AgF₈Rb₃ (No. 186) | DFT (r2SCAN) | ΔE_hull: 68 meV atom⁻¹ | cohesion energy: 2.97 eV atom⁻¹ | N(EF): 0.85 per eV per atom | band value of the electronic specific heat coefficient: 24.0 mJ/(mol K²) | D_calc: 3.99 g/cm^3
Au₆GaSr₂ (No. 225) | DFT (r2SCAN) | ΔE_hull: 43 meV atom⁻¹ | cohesion energy: 3.58 eV atom⁻¹ | N(EF): 0.27 per eV per atom | band value of the electronic specific heat coefficient: 5.76 mJ/(mol K²) | D_calc: 11.77 g/cm^3 | ΔEf with SOC: -0.565 eV atom⁻¹
PdRhTe (P21/m) | DFT (r2SCAN) | ΔE_hull: 43 meV atom⁻¹ | cohesion energy: 4.21 eV atom⁻¹ | N(EF): 0.61 per eV per atom | band value of the electronic specific heat coefficient: 4.35 mJ/(mol K²) | D_calc: 10.48 g/cm^3 | ΔEf with SOC: -0.263 eV atom⁻¹
PdSnTe (Pca21) | DFT (r2SCAN) | ΔE_hull: 20 meV atom⁻¹ | cohesion energy: 3.64 eV atom⁻¹ | N(EF): 0.17 per eV per atom | band value of the electronic specific heat coefficient: 1.23 mJ/(mol K²) | D_calc: 8.26 g/cm^3 | ΔEf with SOC: -0.423 eV atom⁻¹